Formula; Space group; System; Theory; Remark; Result
HfIn2Pd; P4/mmm; -; PET-MAD-S 1.6 (machine-learned potential); without LO-TO splitting; top zone-centre optical mode 151 cm-1
PtRu2Ta3; Pmma; -; DFT (r2SCAN); -; "reflectance at 450 nm 54 %; reflectance at 550 nm 56 %; reflectance at 633 nm 56 %; reflectance at 650 nm 56 %"
Ti4TaIn; C2/m; -; DFT (r2SCAN); -; net magnetic moment μ 0.00 μ_B/atom
Cu4Sn; R-3m; -; DFT (r2SCAN); -; "elastic modulus C33 157.8 GPa; elastic modulus C44 35.86 GPa; VRH Poisson's ratio 0.400; longitudinal sound speed in the polycrystalline material 4.019 km/s; polycrystalline transverse sound velocity 1.639 km/s; θ_D from elastic constants 226.3 K"
C12H11CdN9O3; C2; -; DFT (r2SCAN); -; band gap E_g neglecting spin-orbit coupling (r2SCAN) 2.95 eV
YZnGa; P63mc; at 8 GPa; DFT (PBEsol); -; average volume per atom 17.8 Å^3/atom
Ti5Si2Te2; Cmce; -; DFT (r2SCAN); -; "occupation n_3d per Ti atom 3.1; Ti 3d-band center vs. E_F (occupied states) -1.83 eV; occupation n_3p per Si atom 3.1; Si 3p-band center vs. E_F (occupied states) -3.52 eV; occupation n_5s per Te atom 1.7; Te 5s-band center vs. E_F (occupied states) -12.79 eV"
LaRuSn2; Cmcm; -; DFT (r2SCAN); -; "occupation n_5d per La atom 2.0; La 5d-band center vs. E_F (occupied states) -2.14 eV; occupation n_4f per La atom 0.2; La 4f-band center vs. E_F (occupied states) -1.31 eV; occupation n_4d per Ru atom 7.6; Ru 4d-band center vs. E_F (occupied states) -1.75 eV"